Calculated properties

| Crystal | Space group | System | Method | Remark | Result |
|---|---|---|---|---|---|
| ordered Ba0.5Sr0.5GaGe | P63/mmc | - | DFT-r2SCAN | - | R at λ = 450 nm 43 %; R at λ = 550 nm 42 %; R at λ = 633 nm 40 %; R at λ = 650 nm 39 % |
| SnLaO | P4/nmm | - | r2SCAN+rVV10 | - | volumetric mass density 6.27 g/cm3; formation energy with respect to competing phases 51 meV/atom; crystal binding energy relative to isolated atoms 5.86 eV atom⁻¹; density of states at the Fermi level 0.21 per eV per atom |
| V8N | P42/mnm | neutral N vacancy, N-rich | DFT-r2SCAN | - | defect formation energy (no ionic relaxation) 4.32 eV; Δμ_tot 0.1 μ_B |
| K4BeAs2 | R-3m | - | r2SCAN+rVV10 | - | volumetric mass density 2.22 g/cm3; formation energy with respect to competing phases -48 meV/atom; crystal binding energy relative to isolated atoms 2.51 eV atom⁻¹ |
| Al2ZrMg | P4/mmm | - | DFT-r2SCAN | - | average Bader charge of Mg 1.50 e; average Bader charge of Zr 0.62 e; average Bader charge of Al -1.06 e |
| Cu3TiP4O16 | Pm | - | r2SCAN shifted to the HSE06 gap | - | calculated absorption onset relative to the band gap 0.12 eV; threshold energy for direct absorption of 10 per micrometer 1.69 eV; α_dir(589 nm) 9.9 per μm; maximum theoretical PV efficiency for a 0.5-micrometer-thick absorber (direct absorption only) 27.3 % |
| AlSrF5 | P21/c | Al self-interstitial, growth conditions most conducive to defect formation | r2SCAN with HSE06 band edges | further charges may be stable | midgap formation energy -1.31 eV |
| Sr(SCN)2 | C2/c | electrons | HSE06 + SOC | - | Seebeck coefficient at 900 K and a carrier concentration of 1e+18 cm⁻³ -790 μV/K; Seebeck coefficient at 900 K and a carrier concentration of 1e+19 cm⁻³ -592 μV/K; Seebeck coefficient at 900 K and a carrier concentration of 1e+20 cm⁻³ -394 μV/K; Seebeck coefficient at 900 K and a carrier concentration of 1e+21 cm⁻³ -193 μV/K |
| Al4TiSc | F-43m | - | DFT-r2SCAN | - | TMF 382 K; Curie–Weiss temperature 382 K; magnon bandwidth W 342 meV |
| NiMgGe2 | Cmcm | - | DFT-r2SCAN | - | R at λ = 450 nm 55 %; R at λ = 550 nm 56 %; R at λ = 633 nm 59 %; R at λ = 650 nm 60 % |
| GaNbO4 | P2/c | - | DFT-r2SCAN | - | average Ga-site bond length (8 nearest neighbors) 2.268 angstrom |
| AuPd2Ba6 | C2/m | - | r2SCAN+rVV10 | - | electronic density of states N(EF) with SO coupling 0.71 per eV per atom |